Simulation summary

Q: What does r2SCAN+rVV10 give for Sc3Pb2 [R-3m]?
A: The unit cell volume (hexagonal axes, Z = 6) is 793.3 Å³.

Q: What does GGA-PBE give for Hf3MoN2 [No. 9]?
A: The unit cell volume (24 atoms) is 346.4 Å³ and the volume per atom is 14.43 Å³.

Task: estimate the HISS result for AgMg2GaO4 [No. 121].
Answer: unit cell volume 200.1 Å³ and number of formula units Z 2

Task: estimate the r²SCAN result for HfMoN [P3m1].
Answer: unit cell volume 41.07 Å³ and number of formula units Z 1

Task: estimate the GGA-PBE result for LaCu2Sn2 [No. 129].
Answer: unit cell volume (Z = 2) 219.3 Å³

Q: What does SevenNet-0 (machine-learned potential) give for Ta5Ru [No. 65]?
A: The unit cell volume is 209.5 Å³, the number of formula units Z is 2 and the volume per atom is 17.46 Å³.

Task: estimate the MACE-MPA-0 (machine-learned potential) result for MnCoNi14 [No. 38].
Answer: unit cell volume (32 atoms) 352.6 Å³

Q: What does HSE give for Mg4IrAuIn2 [P-6m2]?
A: The unit cell volume (Z = 1) is 160.4 Å³ and the volume per atom is 20.04 Å³.